Simulation summary

Crystal; Space group; Case; Theory; Remark; Result
TaO₂ (tantalum dioxide); I4₁/a; electrons; r2SCAN + SOC; The undoped crystal's own electrons and holes change the coefficient by 10 μV/K or more up to 10¹⁹ per cm³ at 600 K and up to 10²⁰ at 900 K, and the second set's often at heavier doping and lower temperature too. Those values hang on the gap, and on giving electrons and holes the same relaxation time. r2SCAN usually makes a gap too narrow. HSE06 gives these bands a gap of 1.32 eV; "600 K Seebeck coefficient when doped to 1e+18 carriers per cubic centimeter -438 μV K⁻¹; 600 K Seebeck coefficient when doped to 1e+19 carriers per cubic centimeter -569 μV K⁻¹; 600 K Seebeck coefficient when doped to 1e+20 carriers per cubic centimeter -388 μV K⁻¹; 600 K Seebeck coefficient when doped to 1e+21 carriers per cubic centimeter -193 μV K⁻¹"
Na₂AgInSe₂; P6̄m2; at the lattice parameters of Na₂AgAuSe₂; PET-OMat-S (machine-learned potential); without LO-TO splitting; ω_max(Γ) 218 cm^-1